Computed values

| crystal | space group | system | functional | remark | result |
|---|---|---|---|---|---|
| La3SbS6 | Cmc2_1, orthorhombic | holes | HSE06 + SOC | - | Seebeck coefficient S at T = 900 K and doping concentration 1e+18 cm⁻³ 735 uV/K; Seebeck coefficient S at T = 900 K and doping concentration 1e+19 cm⁻³ 537 uV/K; Seebeck coefficient S at T = 900 K and doping concentration 1e+20 cm⁻³ 338 uV/K; Seebeck coefficient S at T = 900 K and doping concentration 1e+21 cm⁻³ 130 uV/K |
| Mg4ZnO5 | C2/m, monoclinic | electrons | HSE06 + SOC | - | Seebeck coefficient S at T = 900 K and doping concentration 1e+18 cm⁻³ -500 uV/K; Seebeck coefficient S at T = 900 K and doping concentration 1e+19 cm⁻³ -304 uV/K; Seebeck coefficient S at T = 900 K and doping concentration 1e+20 cm⁻³ -129 uV/K |
| SrCuSeF | P4/nmm, tetragonal | electrons | HSE06 + SOC | - | Seebeck coefficient S at T = 900 K and doping concentration 1e+18 cm⁻³ -479 uV/K; Seebeck coefficient S at T = 900 K and doping concentration 1e+19 cm⁻³ -284 uV/K; Seebeck coefficient S at T = 900 K and doping concentration 1e+20 cm⁻³ -117 uV/K |
| Lu4Zr3O12 | P1, triclinic | electrons | HSE06 + SOC | - | Seebeck coefficient S at T = 900 K and doping concentration 1e+18 cm⁻³ -800 uV/K; Seebeck coefficient S at T = 900 K and doping concentration 1e+19 cm⁻³ -601 uV/K; Seebeck coefficient S at T = 900 K and doping concentration 1e+20 cm⁻³ -403 uV/K; Seebeck coefficient S at T = 900 K and doping concentration 1e+21 cm⁻³ -207 uV/K |
| β-tin(II) pyrophosphate | P-1, triclinic | holes | r²SCAN + SOC | The holes are so heavy that they may hop rather than move in bands, which the calculation assumes | Seebeck coefficient S at T = 900 K and doping concentration 1e+18 cm⁻³ 762 uV/K; Seebeck coefficient S at T = 900 K and doping concentration 1e+19 cm⁻³ 563 uV/K; Seebeck coefficient S at T = 900 K and doping concentration 1e+20 cm⁻³ 365 uV/K; Seebeck coefficient S at T = 900 K and doping concentration 1e+21 cm⁻³ 173 uV/K |
| InF3 | Pm-3m | holes | HSE06 + SOC | - | Seebeck coefficient S at T = 900 K and doping concentration 1e+18 cm⁻³ 821 uV/K; Seebeck coefficient S at T = 900 K and doping concentration 1e+19 cm⁻³ 623 uV/K; Seebeck coefficient S at T = 900 K and doping concentration 1e+20 cm⁻³ 425 uV/K; Seebeck coefficient S at T = 900 K and doping concentration 1e+21 cm⁻³ 234 uV/K |
| Ba2Bi2O5 | P2_1/c, monoclinic | holes | r²SCAN + SOC | - | Seebeck coefficient S at T = 900 K and doping concentration 1e+18 cm⁻³ 750 uV/K; Seebeck coefficient S at T = 900 K and doping concentration 1e+19 cm⁻³ 552 uV/K; Seebeck coefficient S at T = 900 K and doping concentration 1e+20 cm⁻³ 355 uV/K; Seebeck coefficient S at T = 900 K and doping concentration 1e+21 cm⁻³ 164 uV/K |
| barium iodate | C2/c, monoclinic | holes | r²SCAN + SOC | - | Seebeck coefficient S at T = 900 K and doping concentration 1e+18 cm⁻³ 800 uV/K; Seebeck coefficient S at T = 900 K and doping concentration 1e+19 cm⁻³ 602 uV/K; Seebeck coefficient S at T = 900 K and doping concentration 1e+20 cm⁻³ 404 uV/K; Seebeck coefficient S at T = 900 K and doping concentration 1e+21 cm⁻³ 206 uV/K |